Computed values

Crystal	Space group	experimental value	Theory	Result
PtI2	R-3	-	r²SCAN+rVV10	volume per atom 37.1 Å³ per atom
orthorhombic RaAg₂GeSe₄	I222, orthorhombic	-	r²SCAN+rVV10	formation energy -0.82 eV atom⁻¹
cubic AlF₃	Pm3̄m, cubic	AlF3 (R-3c): band gap 11.0 eV (approximate value)	GW (G₀W₀@PBEsol)	calculated lowest direct band-gap energy E_dir 13.36 eV
CIF3	Cmce	-	r²SCAN+rVV10	formation energy -1.33 eV atom⁻¹